Computed values

According to r2SCAN meta-GGA, intermetallic Ba₂Pt₆InAl in R3̄m has an electrons per atom (filled shells, Ba 5p) of 6.0, a band centre from the Fermi level (filled shells, Ba 5p) of -13.76 eV, an electrons per atom (filled shells, Pt 5d) of 9.2, a band centre from the Fermi level (filled shells, Pt 5d) of -2.96 eV, an electrons per atom (filled shells, In 5s) of 1.3 and a band centre from the Fermi level (filled shells, In 5s) of -6.27 eV.